Simulation summary

r2SCAN meta-GGA predicts that Al$_{7}$Sc (Fm-3m) has a formation energy relative to the convex hull of 58 meV atom⁻¹, a cohesive energy (E$_{coh}$) of 3.83 eV per atom, a density of states at the Fermi level of 0.44 per eV per atom, an unrenormalised electronic heat capacity coefficient of 8.32 mJ/(mol K²) and a mass density of 2.91 g/cm3.